Calculated properties

r²SCAN+U gives the (101) surface of Ag2BiNi2V3O12 [I41/acd] a surface energy of 0.9 J/m². ωB97X gives ZrSiO4 [I41/amd, tetragonal] a computed band gap of 11.9 eV. Experimentally, it has a band gap of 6.5 eV (body-centred tetragonal, approximate experimental value).